Calculated properties

With GGA-PBEsol, we obtain for ZrAgZn in P63/mmc a volume of the conventional unit cell (Z = 2) of 102.5 Å³ and a volume per atom of 17.08 Å³.
With r²SCAN, we obtain for ordered K1.5Rb1.5H2F in C2, No. 5 a volume of the unit cell (24 atoms) of 555.0 Å³ and a volume per atom of 23.13 Å³.
Calculations on Na2CaSc2S5 in R3m with r2SCAN+rVV10 yield a conventional cell volume (hexagonal axes, 30 atoms) of 618.9 Å³.
With EAM (force field), we obtain for Pt6TiMg in P4/mmm, No. 123 a conventional cell volume (8 atoms) of 124.7 Å³ and a volume per atom of 15.58 Å³.
With r²SCAN, we obtain for Sn4Pd3Co2Ti4 in P4_2/nmc, No. 137 a cell volume V of 465.1 Å³, a number of atoms in the cell of 26 and a volume per atom of 17.89 Å³.
With MACE-MPA-0+D3(BJ) (machine-learned potential), we obtain for P2SSe2 in R-3m, No. 166 a unit cell volume (hexagonal axes, Z = 3) of 297.5 Å³.
Calculations on KNaF2 in I41/amd with r²SCAN yield a conventional cell volume of 251.7 Å³, a number of atoms in the cell of 16 and a volume per atom of 15.73 Å³.
Calculations on NaCl-type GaN with GGA-PBE yield a cell volume of 77.80 Å³ and a number of atoms in the cell of 8.
With GGA-PBEsol, we obtain for ordered ZnS0.25Se0.75 in Amm2, No. 38 a cell volume of 345.8 Å³ and a number of atoms in the cell of 16.
Calculations on W3Ta2 in R-3m, No. 166 with EAM (force field) yield a unit-cell volume (hexagonal axes) of 249.6 Å³ and a number of atoms in the cell of 15.
With GGA-PBEsol, we obtain for ordered Zr0.75Ti0.25GeSi in C222, No. 21 a unit cell volume (24 atoms) of 392.7 Å³.
With optB88-vdW, we obtain for W3Mo in Immm, No. 71 a unit cell volume of 128.0 Å³ and a number of formula units Z of 2.
With rigid-ion Morse (force field), we obtain for AlScO3 in R32, No. 155 a volume of the unit cell (hexagonal axes, Z = 6) of 303.0 Å³.
Calculations on CdHg4S2Se3 in I-4m2 with PET-OMat-S (machine-learned potential) yield a unit cell volume of 581.3 Å³ and a number of atoms in the cell of 20.
With HISS, we obtain for Pd2PtAl5 in I4/mmm, No. 139 a volume of the conventional unit cell (16 atoms) of 230.6 Å³.
With PET-OMAD-S (machine-learned potential), we obtain for In2Te3 in Imm2, No. 44 a cell volume V (Z = 2) of 346.9 Å³ and a volume per atom of 34.69 Å³.